First-principles data

According to rev-vdW-DF2, 2H beta-GaSe has a net moment of 0.00 μB/formula unit.